Simulation summary

[r²SCAN] Mg2Pd8Sb (C2/m): electric field gradient (EFG) Vzz at magnesium nuclei = -0.37 ×10²¹ V/m², asymmetry parameter η of the Mg EFG tensor = 0.61, size of the Mg NMR quadrupolar coupling CQ = 1.78 MHz, highest zero-field quadrupole resonance frequency of the Mg nuclei = 0.503 MHz, electric field gradient (EFG) Vzz at antimony nuclei = -8.90 ×10²¹ V/m², asymmetry parameter η of the Sb EFG tensor = 0.30
[r²SCAN] PtZn4 (Im-3m): optical absorption per unit volume of a small spherical particle in water between 400 and 700 nm = 12 μm²/μm³, optical absorption per unit volume of a small spherical particle in water between 700 and 1350 nm = 0.89 μm²/μm³
[r²SCAN with HSE06 band edges] tetragonal BaTiO3 (P4mm), Co on Ba's site (remark: further charges may be stable; By its imaginary polar vibration the perfect crystal would distort at 0 K, and these numbers are for the undistorted form): E(+/2+) - E_VBM = 0.53 eV, E_CBM - E(+/2+) = 2.78 eV, E(0/+) - E_VBM = 1.88 eV, E_CBM - E(0/+) = 1.43 eV
[r²SCAN] Co6HfP4 (P-6m2): ε′(633 nm) = 9.3, imaginary part of the dielectric constant at a wavelength of 633 nm = 21
[mBEEF] zinc-blende GaSb (F-43m), +2% biaxial strain in the (001) plane: strain-induced change in total energy = 6.622 meV/atom, mean in-plane stress σ∥ (positive = tensile) = 1.749 GPa
[r²SCAN] Hf5N6 (P-3m1): theoretical density = 12.39 g cm⁻³, E_compound − E_competing phases = 107 meV/atom, cohesive energy Ec = 7.29 eV/atom, density of states at the Fermi level = 0.14 per eV per atom
[r²SCAN+rVV10] CoAl2O4(111)/Si2N2O(100) junction: closest atomic contact across the interface = 1.58 angstrom
[r²SCAN+rVV10] IrSr2Zn (R3m): mean Bader atomic volume of strontium = 34.6 Å³, mean Bader atomic volume of iridium = 38.2 Å³, mean Bader atomic volume of zinc = 20.4 Å³
[r²SCAN+rVV10] Ba2Bi3P2Sr5 (I4/mmm): 3p orbital population per P atom (occupied states) = 5.0, DOS-weighted average of E − EF over occupied P 3p states = -1.30 eV
[r²SCAN] Ge12Si3Sn (Pm): unit-cell parameter a = 6.961 angstrom, unit-cell parameter b = 4.017 angstrom, unit-cell parameter c = 13.32 angstrom
[r²SCAN] In4IrRuSr2 (Amm2), 193Ir Mössbauer effect: Ir Mössbauer isomer shift with respect to iridium metal = 0.31 mm/s
[derived from HSE06, and from the study of self-trapping (r²SCAN, with the carrier's self-interaction removed), with any spin-orbit correction] B8O21Rb16 (P1): calculated energy gap, corrected for any spin-orbit coupling, minus the depth of the self-trapped hole (STH) state measured from the VBM = 2.29 eV
[r²SCAN+rVV10] MoB2(10-14)/hexagonal ZnS(10-10) [4H polytype] junction: closest atomic contact across the interface = 1.92 angstrom, interfacial dipole = -0.11 eV
[r²SCAN] Ta2MoPd (P4/mmm): unscreened plasma frequency = 5.38 eV, rms Fermi velocity ⟨v_F²⟩^(1/2) = 4.83 ×10⁵ m/s, ρ0 × λ = 8.67 ×10⁻¹⁶ Ω m², plasma frequency along the direction where it is lowest = 5.08 eV, highest plasma frequency ωp in any direction = 5.93 eV, ρλ product along the best axis = 7.71 ×10⁻¹⁶ Ω m²
[r²SCAN] La2O5Sr2 (P21/m): enthalpy of formation = -3.33 eV/atom
[r²SCAN] CrGa2Pt9 (P4/mmm): DOS at the Fermi level (SOC included) = 0.90 per eV per atom